Ca15LaHf15AsO48 (space group P1) / derived from HSE06, and from the study of self-trapping (r2SCAN, with the carrier's self-interaction removed), with any spin-orbit correction / theoretical band gap, with any spin-orbit shift, less the depth of the self-trapped hole's level 1.92 eV